DFT results

KBa3Bi4O12 in Pmm2 was studied in r²SCAN, where its density ρ equals 7.63 g/cc, its energy relative to competing phases equals 0 meV per atom, its E$_{coh}$ equals 4.34 eV atom⁻¹ and its electronic density of states at the Fermi level N(E$_{F}$) equals 0.12 per eV per atom.
Cr3Si-type Nb$_{3}$Sb (at 6 GPa) was studied in PBEsol, where its EPC constant λ equals 0.295 and its electron mean free path λ (300 K) equals 6.748 nm. Measurements on Nb3Sb (A15, Pm-3n) at ambient pressure find an electron–phonon coupling constant of 0.3.
brannerite-type magnesium metavanadate was studied in r²SCAN, where its ΔH$_{f}$ equals -2.66 eV atom⁻¹. As measured, it has a formation enthalpy of -526.19 kcal/mol (298 K).
Within r²SCAN, CsCl-type thallium bromide is found to have a calculated minimum vertical gap between the valence and conduction bands of 2.33 eV. In experiments on it, the smallest direct gap is 3.02 eV.